Simulation summary

KGdTe4 in P4/nbm
functional: LDA+U
unit cell volume (Z = 2): 381.5 Å³

cinnabar HgTe in P3121
functional: PET-MAD-S 1.6 (machine-learned potential)
cell volume: 199.7 Å³
number of atoms in the cell: 6
volume per atom: 33.29 Å³

trigonal MoNbSeSTe2 in P3m1
functional: rev-vdW-DF2
cell volume (Z = 1): 135.9 Å³

Ti3RhCo2Ir6 in P2/m
functional: DFT-HSE06
cell volume: 161.2 Å³
number of formula units Z: 1

orthorhombic AlGe2Si2As in Pmn21
functional: r²SCAN+rVV10
volume of the conventional unit cell: 521.3 Å³
number of formula units Z: 4

monoclinic Ga3AlS4Br4 in Cm
functional: DFT (LDA)
cell volume V (24 atoms): 574.2 Å³

YCo2Al2C in P4/mmm
functional: DFT-r2SCAN
unit cell volume (6 atoms): 82.26 Å³
volume per atom: 13.71 Å³

trigonal AlScMg2Te5 in P3m1
functional: DFT-r2SCAN
conventional cell volume (Z = 2): 524.2 Å³

hexagonal MoSn3Se8 in P-6m2
functional: rVV10
conventional cell volume (Z = 1): 298.6 Å³

normal spinel cobalt gallate
functional: DFT-r2SCAN
unit cell volume: 580.2 Å³
number of formula units Z: 8

monoclinic CoNa4PoO6 in P2/c
functional: r²SCAN+U
cell volume V: 290.2 Å³
number of formula units Z: 2

MgNiZnSn in F-43m
functional: DFT-r2SCAN
cell volume: 258.7 Å³
number of atoms in the cell: 16
volume per atom: 16.17 Å³

rhombohedral YLiTe2 in R-3m
functional: DFT (LDA)
volume of the unit cell (hexagonal axes, 12 atoms): 318.3 Å³

hexagonal GaMgU in P-62m
functional: DFT-r2SCAN
unit-cell volume: 207.5 Å³
number of formula units Z: 3
volume per atom: 23.06 Å³

rhombohedral NiFe3 in R-3m
functional: MACE-MPA-0 (machine-learned potential)
unit-cell volume (hexagonal axes, 12 atoms): 140.5 Å³

Cs3RbAg2As2 in Pm
functional: r²SCAN+rVV10
unit-cell volume (8 atoms): 278.1 Å³
volume per atom: 34.76 Å³

trigonal Hg3SiS2F6 in P-3m1
functional: r²SCAN+rVV10
volume of the conventional unit cell: 203.8 Å³
number of formula units Z: 1

Y2As4O9 in P-1
functional: DFT-r2SCAN
conventional cell volume: 443.4 Å³
number of formula units Z: 2

tetragonal NiCoSi4 in P4/nmm
functional: PET-OMat-S (machine-learned potential)
cell volume: 155.6 Å³
number of atoms in the cell: 12

tetragonal InY2CaN in P4/mmm
functional: DFT (LDA)
unit cell volume (Z = 1): 106.1 Å³
volume per atom: 21.23 Å³

vacancy-ordered double perovskite rubidium hexachloroplatinate in Fm-3m
functional: DFT-PBEsol
unit cell volume (Z = 4): 961.6 Å³
volume per atom: 26.71 Å³

orthorhombic PbZnPt3Sb in Amm2
functional: HSE12+SOC
unit cell volume: 468.2 Å³
number of atoms in the cell: 24

orthorhombic InZnAgTi in Cmm2
functional: SOGGA
cell volume (Z = 2): 133.6 Å³
volume per atom: 16.70 Å³

trigonal SnGa2Ni2 in P-3m1
functional: DFT (LDA)
unit cell volume: 72.97 Å³
number of formula units Z: 1

monoclinic C5H10N2Te2 in C2/c
functional: rVV10
unit cell volume: 823.8 Å³
number of formula units Z: 4

Ho3Cu2Si4 in P-62m
functional: DFT-r2SCAN
unit cell volume (Z = 1): 165.2 Å³

MgHg2STe2 in P3m1
functional: vdW-DF-cx
unit cell volume (6 atoms): 187.6 Å³

hexagonal SnRh in P63/mmc
functional: DFT-r2SCAN
unit cell volume (4 atoms): 76.15 Å³
volume per atom: 19.04 Å³

9R-zinc sulfide
functional: DFT-PBEsol
unit cell volume (hexagonal axes, 18 atoms): 345.9 Å³

MoSTe in P3m1
functional: r²SCAN+rVV10
conventional cell volume (Z = 3): 194.5 Å³

Sm3Bi7 in Immm
functional: r²SCAN+rVV10
unit cell volume (40 atoms): 1241 Å³

monoclinic SnGeO3 in Cm
functional: MACE-MPA-0 (machine-learned potential)
conventional cell volume (Z = 4): 294.1 Å³